Calculated properties

Crystal	Space group	Functional	Result
hcp V	P63/mmc	DFT-PBEsol	cell volume 26.84 Å³; number of atoms in the cell 2
Mg(VO)<sub>4</sub>(PO<sub>4</sub>)<sub>4</sub>	P1	r²SCAN+U	cell volume 330.9 Å³; number of atoms in the cell 29
IrAu	Pm-3m	SevenNet-0 (machine-learned potential)	cell volume (Z = 1) 32.37 Å³
BaPbSn<sub>2</sub>O<sub>6</sub>	P4/mmm	r²SCAN+rVV10	cell volume 136.9 Å³; number of formula units Z 1; volume per atom 13.69 Å³
Pr<sub>4</sub>Y<sub>5</sub>Pt<sub>6</sub>	R3	DFT-r2SCAN	cell volume (hexagonal axes, 45 atoms) 1150 Å³; volume per atom 25.55 Å³
BaZn<sub>4</sub>Ge<sub>4</sub>	I4/m	DFT-r2SCAN	cell volume 382.1 Å³; number of formula units Z 2; volume per atom 21.23 Å³
TlV<sub>3</sub>O<sub>6</sub>	P2<sub>1</sub>/m	DFT-r2SCAN	cell volume 297.8 Å³; number of atoms in the cell 20
Rb2Ag2ThO4	C2/m	DFT-PBEsol	cell volume (18 atoms) 344.2 Å³; volume per atom 19.12 Å³